Zn5S3SeTe (No. 44) | vdW-DF-cx | conventional cell volume: 446.0 Å³ | number of formula units Z: 2 | volume per atom: 22.30 Å³
Y2MgPd2 (P4/mbm) | GGA-PBEsol | conventional cell volume: 216.0 Å³ | number of atoms in the cell: 10
RbLiO (No. 129) | TPSS (remark: doubtful: it relaxed to a cell whose proportions differ from the given one's by over 8%) | conventional cell volume: 120.9 Å³ | number of formula units Z: 2
TiTaRu2 (Fm-3m) | GGA-PBEsol | conventional cell volume (Z = 4): 237.3 Å³
HfGeS (No. 139) | r²SCAN | conventional cell volume (12 atoms): 209.0 Å³
InTaF8 (P-1) | r2SCAN+rVV10 | conventional cell volume: 321.2 Å³ | number of atoms in the cell: 20
YHfCu4 (No. 123) | WC | conventional cell volume: 93.26 Å³ | number of formula units Z: 1
CaZn2Se3 (No. 9) | r2SCAN+rVV10 | conventional cell volume: 620.6 Å³ | number of formula units Z: 4 | volume per atom: 25.86 Å³